Calculations on CrPd₆Au₅ (Immm) with r2SCAN meta-GGA yield a mean Bader atomic volume of chromium of 10.8 Å^3, a mean Bader atomic volume of palladium of 15.5 Å^3 and a mean Bader atomic volume of gold of 17.5 Å^3.
With r2SCAN meta-GGA, we obtain for WIr₇ (Fm3̄m) a V/N of 14.3 A^3/atom.
With r2SCAN+rVV10 with HSE06 band edges, we obtain for BaF₂(110) on PbBrF(001) a valence band offset E_v(BaF₂) − E_v(PbBrF) of -0.804 eV and a conduction band offset E_c(BaF₂) − E_c(PbBrF) of 4.77 eV.
Calculations on a neutral Ca vacancy in Ca3TlN (Pm-3m) (40-atom cell, from the pure elements) with HSE06 hybrid DFT (remark: doubtful: it includes the strain energy of another functional's geometry) yield a formation energy of 2.81 eV.
Calculations on BiScSe₃ (P2₁/m) with r2SCAN+rVV10 yield a linear pressure coefficient of E_g of -66.3 meV/GPa, a calculated dE_g/d ln V of 2.33 eV, a calculated derivative of the smallest direct gap with respect to ln V of -0.25 eV and a bulk modulus B of 35.1 GPa.
With r2SCAN meta-GGA, we obtain for Lu4Al2O9 (P21/c) a ΔH_f of -3.66 eV/atom.
With r2SCAN with spin–orbit coupling, we obtain for MnRuSi (Pnma) a magnetocrystalline anisotropy coefficient of 0.56 MJ/m³.
With r2SCAN+U, we obtain for NaNiAsO₄ (R3̄) a magnetic moment of 0.00 Bohr magnetons per atom.